First-principles data

| Compound | Space group | Method | Electron-phonon coupling λ |
|---|---|---|---|
| orthorhombic Zr₃GaN | No. 63 | linear response in r2SCAN | 0.40 |